1. CaNi₂Ge₂ in I4/mmm: r2SCAN meta-GGA partial DOS of Ca 3d states at E_F per eV and Ca atom 0.35, partial DOS of Ni 3d states at E_F per eV and Ni atom 0.73, partial DOS of Ge 4s states at E_F per eV and Ge atom 0.042, partial DOS of Ge 4p states at E_F per eV and Ge atom 0.41